First-principles data

We ran PET-OMat-S (machine-learned potential) on tetragonal Zr2TaWN2 in P4mm and found that its lowest optical phonon at the zone centre (negative if imaginary) is 64.57 cm⁻¹.